Computed values

## Al2 As3 In1 (No. 9), temperature: 600 K
r2SCAN+rVV10 results
median free path of the heat carriers: 160 nm
v_median of heat-carrying phonons: 2.6 km s⁻¹
median lifetime of heat-carrying phonons: 56 ps

## Bi1 K2 Mg2 Sb1 (No. 99)
r2SCAN+rVV10 results
electron DOS effective mass: 0.14 m_e
effective density of states in the conduction band at 300 K: 1.3e+18 per cm³
splitting between the lowest and second-lowest conduction bands: 0.13 eV
effective mass of holes: 0.57 m_e
density of states effective mass of holes: 3.7 m_e
effective DOS Nv (T = 300 K): 1.8e+20 per cm³

## ordered Rb0.4K0.6F (No. 12)
r2SCAN results
nearest-neighbour bond length d(K–F): 2.47 Å
nearest-neighbour bond length d(Rb–F): 2.83 Å

## Al2 Pt3 Sr1 (No. 191), electrons
HSE06 with spin–orbit coupling results
thermopower at 900 K for a doping level of 1e+18 cm⁻³: -2 uV/K
thermopower at 900 K for a doping level of 1e+19 cm⁻³: -2 uV/K
thermopower at 900 K for a doping level of 1e+20 cm⁻³: -3 uV/K
thermopower at 900 K for a doping level of 1e+21 cm⁻³: -7 uV/K

## B1 F5 O1 Si1 (No. 11)
G0W0@r2SCAN results
calculated lowest direct G₀W₀ quasiparticle gap including SOC: 12.72 eV
calculated minimum direct gap minus fundamental gap from G0W0 with spin-orbit coupling: 0.07 eV

## Cs2CrBr2Cl4 (Fmmm)
HSE06 results
calculated Eg (one spin channel): 4.83 eV

## Au1 Mn4 Pd7 (No. 2)
r2SCAN results
3d orbital population per Mn atom (occupied states): 5.4
occupied Mn 3d band centre relative to EF: -3.36 eV
4d orbital population per Pd atom (occupied states): 9.4
occupied Pd 4d band centre relative to EF: -2.82 eV
5d orbital population per Au atom (occupied states): 9.7
occupied Au 5d band centre relative to EF: -4.65 eV

## B6 Nb2 Sc1 (No. 191)
r2SCAN results
elastic stiffness constant C11: 610 GPa
elastic stiffness constant C12: 80.6 GPa
elastic stiffness constant C13: 143 GPa
elastic stiffness constant C33: 440 GPa
elastic stiffness constant C44: 252 GPa